DFT results

| crystal | space group | system | functional | E$_{vac}$ − E$_{CBM}$ [eV] |
|---|---|---|---|---|
| AgTlO2 | R-3m | (11-20) surface, 3.4 Å film | r2SCAN | 4.74 |
| SbOCl | P21/c | (010) surface, ending in Sb over O, from the bulk band edges | HSE06 | 2.68 |
| ZnYAsO(101) surface | P4/nmm, #129 | terminated by As over ZnO, from the bulk band edges | HSE06 | 3.25 |
| BaSrSbI | R3m | (11-20) surface, 7.3 Å film | HSE06 | 2.39 |